Calculated properties

C4 Nb3 Ta1 [Cmmm]
functional: r2SCAN
average Bader volume of Ta: 10.7 Å3
average Bader volume of Nb: 10.8 Å3
average Bader volume of C: 11.6 Å3